Computed values

* alpha-Sn (space group Fd-3m): PET-MAD-S 1.6 (machine-learned potential) energy relative to the β-Sn phase -132.8 meV/atom
* NbVAs (space group Pnma): DFT-r2SCAN theoretical density 7.98 g/cc, E_compound − E_competing phases -14 meV/atom, atomisation energy per atom 5.30 eV per atom, electronic density of states at the Fermi level N(EF) 0.64 per eV per atom
* AlCa3 (space group Fm-3m): DFT-r2SCAN net magnetization 0.00 μ_B/atom
* SnCdK2 (space group P6_3/mmc): DFT-r2SCAN net magnetization 0.00 μ_B/atom
* HfSb2O6 (space group P3): r²SCAN with independent particles and HSE06's gap, at long wavelengths Δn(ω→0) in the IPA 0.081, index of refraction n(λ → ∞) at the independent-particle level 2.14
* Rh (space group Fm-3m), P = 5 GPa: DFT-PBEsol calculated energy band gap 0.00 eV [experiment: Rh (Fm-3m) at ambient pressure: band gap = 0 eV (a metal, no gap)]
* cubic VSrO3, wavelength: 1064, diameter: 100, height: 30: FDTD optical absorption efficiency at λ = 1064 nm 2.72, resonance wavelength of the disk 1144 nm, ratio of the disk's absorption cross section at resonance to its geometric cross section 5.95
* AlCuPt (space group P-3m1): DFT-r2SCAN theoretical density 11.59 g/cc, E_compound − E_competing phases 63 meV/atom, atomisation energy per atom 5.07 eV per atom, electronic density of states at the Fermi level N(EF) 0.29 per eV per atom
* SnSi3O8 (space group Immm): PET-OMAD-S (machine-learned potential) bulk modulus 252 GPa
* Sn2KCsI6 (space group R3): r²SCAN+rVV10 theoretical density 4.28 g/cc, atomisation energy per atom 2.71 eV per atom
* layered perovskite Nb2Sr2O7 (space group Cmc2_1): r²SCAN, an upper bound stabilisation energy of the polar phase relative to the non-polar reference 4.3 meV/atom, energy barrier for polarization reversal 4.3 meV/atom
* DyLi3S3 (space group P-31m), compare: mixture: LDA against the same mixture relaxed again energy above the competing phase assemblage in the local-density approximation 42 meV/atom
* CsMgCl3 (space group P63/mmc): r²SCAN+U, scaled to measurement Mn²⁺ luminescence energy from r2SCAN+U 1.83 eV
* 1T-PtTe2: r²SCAN+rVV10 signed spin polarisation of the current (majority +, minority −) 0.0 %, root-mean-square Fermi speed ⟨v_F²⟩^(1/2) 6.25 10⁵ m/s, smallest principal plasma frequency 3.94 eV, ρ0λ 20.0 10⁻¹⁶ Ω m², ρλ figure of merit along the optimum axis 19.8 10⁻¹⁶ Ω m², resistivity × electron MFP, worst axis 20.2 10⁻¹⁶ Ω m²
* η-Hf3N2: PET-OMAD MLIP-predicted thermal pressure coefficient αK_T at 300 K 3.91 MPa/K
* (SF2)(N3S3F3) (space group P1): r²SCAN+rVV10 theoretical density 2.32 g/cc, E_compound − E_competing phases 397 meV/atom, atomisation energy per atom 3.16 eV per atom
* Cs3NiO4 (space group P-1): r²SCAN+U site magnetic moment (max.) 0.74 μ_B, Js 0.06 T, magnetic energy difference ΔE = E_other − EFM (lowest-energy other order) 2 meV per magnetic atom
* ReTcB4 (space group P-6m2): DFT (LDA) attenuation length at a wavelength of 30.4 nm from time-dependent DFT 29.9 nm, attenuation length at a wavelength of 58.4 nm from time-dependent DFT 5.7 nm, TDDFT reflectance at 30.4 nm 0.63 %, TDDFT reflectance at 58.4 nm 41.9 %
* Li2ThN2 (space group P-3m1), (01-12) surface: DFT-r2SCAN surface energy γ 0.99 J/m^2
* NiTa3Se (space group P4/nmm): r²SCAN+rVV10 theoretical density 13.13 g/cc, E_compound − E_competing phases 242 meV/atom, atomisation energy per atom 6.74 eV per atom, electronic density of states at the Fermi level N(EF) 0.71 per eV per atom
* KNbO2 (space group R-3m): DFT-HSE06 calculated minimum vertical gap between the valence and conduction bands 2.37 eV
* K2MoBr6 (space group I4/m): r²SCAN+U net magnetization 0.00 μ_B/atom
* InAl2N3 (space group P3m1): DFT-PBEsol (remark: without LO-TO splitting) highest phonon wavenumber at q = 0 (without LO–TO splitting) 779 cm⁻¹
* CdMg2BaTe4 (space group I-42m): HSEsol net magnetization 0.00 μ_B/atom
* Bi2CuO4 (space group P4/ncc): DFT-r2SCAN theoretical density 8.58 g/cc, E_compound − E_competing phases -25 meV/atom, atomisation energy per atom 3.99 eV per atom [experiment: density = 8.56 g/cm³]
* NbTlO3 (space group C2/c): DFT-r2SCAN electron effective mass 0.80 mₑ
* WC-type ZrTe: r²SCAN+rVV10 theoretical density 7.57 g/cc, E_compound − E_competing phases -52 meV/atom, atomisation energy per atom 5.32 eV per atom, electronic density of states at the Fermi level N(EF) 0.12 per eV per atom
* Pt7Rh2B (space group R3m): DFT-r2SCAN theoretical density 18.55 g/cc, E_compound − E_competing phases 9 meV/atom, atomisation energy per atom 5.78 eV per atom, electronic density of states at the Fermi level N(EF) 1.47 per eV per atom
* NbWAl6 (space group Cmmm): DFT-PBEsol Debye temperature from elastic constants 535.9 K
* hexagonal graphite (C), atomically thin sheet, 3L: DFT (LDA) cleavage energy Ecl 0.14 J/m^2
* SnS, doped with 10^19.1 cm⁻³ Ag, grown at 400 °C with anion share 1: r²SCAN log10 of the free hole concentration p in cm⁻³ 19.81, acceptor level EA 0.00139 eV, log10 of the number of compensating elementary charges per cm³ 13.62, supersaturation of the dopant -0.0405 eV
* NiHfGe (space group F-43m): DFT-PBE lowest optical-branch frequency at the BZ center (negative for an imaginary mode) 190.5 cm⁻¹